Simulation summary

Compound & Symmetry & Theory & Result \\
\hline
Li$_2$HgSCl$_2$ & Cmc2$_1$ & r²SCAN+rVV10 & cell volume V (24 atoms) 539.3 Å³ \\
SrAg$_2$O$_3$ & Pmmn & r2SCAN meta-GGA & cell volume V (12 atoms) 184.3 Å³ \\
SnBi2S2Te2 & I-4m2 & DFT (PBE) & cell volume V 425.3 Å³; number of formula units Z 2; volume per atom 30.38 Å³ \\
Ba$_3$CdS$_4$ & I-43m & DFT (PBE) & cell volume V (Z = 2) 440.8 Å³ \\
Ag2AuSn & Fm-3m & MACE-MPA-0 (machine-learned potential) & cell volume V (Z = 4) 313.0 Å³ \\
zinc-blende SiGe & - & DFT (PBE) & cell volume V 175.3 Å³; number of formula units Z 4; volume per atom 21.91 Å³ \\
Sn$_2$Ge$_3$S$_2$Te$_3$ & Cm & PET-MAD-S 1.6 (machine-learned potential) & cell volume V 545.6 Å³; number of formula units Z 2 \\
LiDyPCl & R3m & PBE+D3(BJ) & cell volume V (hexagonal axes) 253.9 Å³; number of formula units Z 3 \\
BaAu$_3$Sn$_4$ & P4/mmm & r²SCAN+rVV10 & cell volume V (Z = 1) 203.5 Å³; volume per atom 25.44 Å³ \\
Th2Zn2In & Cmmm & r2SCAN meta-GGA & cell volume V 242.8 Å³; number of formula units Z 2 \\
Ba6Mn5O15 & R3 & PBE+U & cell volume V (hexagonal axes, 78 atoms) 1164 Å³; volume per atom 14.92 Å³ \\
Cd$_2$OS & Pnma & r2SCAN meta-GGA & cell volume V (Z = 4) 302.9 Å³; volume per atom 18.93 Å³ \\
SrNiF$_6$ & R-3 & r2SCAN meta-GGA & cell volume V (hexagonal axes) 284.9 Å³; number of atoms in the cell 24; volume per atom 11.87 Å³ \\
SrPd$_2$As$_3$P & Imm2 & MACE-MPA-0 (machine-learned potential) & cell volume V (Z = 2) 320.4 Å³ \\
HgBe$_2$Te$_3$ & I-4m2 & r²SCAN+rVV10 & cell volume V 313.2 Å³; number of formula units Z 2 \\
Ta2W7 & P-3m1 & DFT (PBEsol) & cell volume V (Z = 1) 144.3 Å³ \\
Zr$_3$Cr$_2$Ga$_6$ & Pmmn & r2SCAN meta-GGA & cell volume V (Z = 2) 376.6 Å³ \\
ZrTiNb$_2$Ni$_4$Si$_8$ & I4mm & SevenNet-l3i5 (machine-learned potential) & cell volume V 450.3 Å³; number of atoms in the cell 32 \\
IrCoCuAl & F-43m & r2SCAN meta-GGA & cell volume V 201.7 Å³; number of formula units Z 4; volume per atom 12.60 Å³ \\
SnGeSi$_6$C$_8$ & Cm & PET-MAD-S 1.6 (machine-learned potential) & cell volume V 360.0 Å³; number of atoms in the cell 32 \\
Zr$_2$InN & R-3m & MACE-MPA-0 (machine-learned potential) & cell volume V (hexagonal axes) 211.2 Å³; number of atoms in the cell 12 \\
Al$_4$SbAs$_3$ & P-43m & MACE-MPA-0 (machine-learned potential) & cell volume V 197.8 Å³; number of formula units Z 1 \\
Cs2Cd2PSb & P4mm & PET-OMat-S (machine-learned potential) & cell volume V (6 atoms) 208.1 Å³ \\
IrNiAs & P4/nmm & LAK & cell volume V (6 atoms) 82.29 Å³; volume per atom 13.72 Å³ \\